Computed values

PBE gives LiNi2P2 [I4/mmm] a magnetic moment of 0.00 μB/formula unit.